ErCoGe (space group Pnma, No. 62) was studied in r2SCAN, where its shear modulus equals 70 GPa and its Young's modulus equals 170 GPa.